First-principles data

Q: What does r2SCAN+rVV10 give for BiThTe₂ in #164 (remark: the crystal is unstable)?
A: The reaction energy for loss of solid Te is 0.65 eV per Te atom.